Task: estimate the r²SCAN result for trigonal La3In2Al (space group P-3m1).
Answer: theoretical density 6.215 g/cc, nearest-neighbor distance averaged over all atoms 3.370 Å, lattice constant a 5.533 Å, c lattice constant 6.785 Å and mean distance d_avg of the 8 nearest atoms from the Al site 3.375 Å

Task: estimate the HSE06 result for the (100) surface of Sr2FeNbO6 (space group Fm-3m) (ending in FeNbO4 over Sr2O2, from the bulk band edges).
Answer: surface ionization potential 6.87 eV

Q: What does r²SCAN give for orthorhombic HfV3B4 (space group Pmm2)?
A: The absorptive part of the interband relative permittivity at 3 eV is 17 and the absorptive part of the interband relative permittivity at 5 eV is 11.

Task: estimate the SevenNet-0+D3(BJ) (machine-learned potential) result for ZrTeHBr (space group R3m).
Answer: mean atomic volume 20.1 Å³/atom

Task: estimate the r2SCAN+U result for La3MoO6 (space group R-3) (at 600 K).
Answer: lattice heat conductivity 3.5 W/mK, isotopically pure lattice thermal conductivity 3.5 W/mK, lattice contribution to the thermal conductivity with 100 nm grains 2.5 W/mK, lattice component of thermal diffusivity 1.4 mm²/s, volumetric specific heat at constant volume 2.40 MJ/(m³ K) and anharmonic phonon line width in % of frequency (heat-capacity-weighted average) 4.5

Task: estimate the r2SCAN+rVV10 result for tetragonal BaMoO4(112)/cubic FeS2(100), coincidence cell 2.
Answer: work of interfacial separation 0.781 J/m^2, smallest cross-interface atomic separation 1.96 Å and interface dipole potential step ΔV -0.602 eV

Q: What does r²SCAN give for trigonal Ac3Ga6O14 (space group P321)?
A: The ρλ figure of merit along the worst transport axis is 96.6 ×10⁻¹⁶ Ω m² and the current spin polarisation P is -100 %.

Q: What does r2SCAN+rVV10 give for orthorhombic YGe3(010)/rhombohedral BiI3(01-12) (remark: this method failed a lab check: work of separation)?
A: The work of interfacial separation is 1.47 J/m^2.

Task: estimate the r²SCAN result for orthorhombic Pt6Cu5Si (space group Cmmm).
Answer: DOS at E_F with SOC 0.34 per eV per atom and cohesive energy including spin-orbit coupling 4.88 eV per atom

Task: estimate the r2SCAN+rVV10 result for Ba4ZnIn (space group P4/mmm).
Answer: absorptive part of the interband relative permittivity at 0.5 eV 51, absorptive part of the interband relative permittivity at 0.75 eV 31, absorptive part of the interband relative permittivity at 1 eV 24, absorptive part of the interband relative permittivity at 1.25 eV 20, absorptive part of the interband relative permittivity at 1.5 eV 15 and absorptive part of the interband relative permittivity at 2 eV 10

Q: What does r2SCAN+rVV10 shifted to the HSE06 gap give for monoclinic Cs3Nd2TbTe6 (space group C2/m)?
A: The static refractive index n(0) is 2.48, the electronic contribution to the dielectric constant is 6.14, the refractive index at a wavelength of 589 nm is 2.80, the Δn(λ → ∞) is 0.128, the optical birefringence at 589 nm is 0.250 and the direct absorption edge (α = 1 μm⁻¹) is 2.64 eV.

Task: estimate the PBEsol+DMFT result for cubic NiRhPdGa (space group F-43m) (+2% biaxial strain in the (001) plane, other dimensions held).
Answer: largest persistent d-electron local moment in the paramagnet 0.792 μB and max. instantaneous d moment 1.172 μB

Task: estimate the rev-vdW-DF2 result for rhombohedral HgSbAs (space group R3m).
Answer: theoretical density 7.42 g/cc, formation energy with respect to competing phases 60 meV per atom and density of states at the Fermi level 0.17 per eV per atom

Q: What does r²SCAN give for Bi5Ti2O12 (space group C2/m)?
A: The theoretical density is 8.28 g/cc, the formation energy with respect to competing phases is 62 meV per atom, the E_coh is 4.76 eV per atom and the density of states at the Fermi level is 0.10 per eV per atom.

Q: What does r2SCAN+rVV10 give for the Ni(001)/zircon-structured YPO4(100) interface (remark: this method failed a lab check: a work of adhesion's change between two substrates)?
A: The work of separation (WoS) is 0.90 J/m^2, the interfacial work of adhesion (bounded above by 2γ of the metal) is 0.90 J/m^2 and the angle of contact is 134 °.

Task: estimate the r²SCAN result for Ti2CrSi6 (space group C222).
Answer: Ti 3d contribution to N(E_F) in states per eV per Ti atom 0.65, Cr 3d contribution to N(E_F) in states per eV per Cr atom 0.97 and Si 3p contribution to N(E_F) in states per eV per Si atom 0.082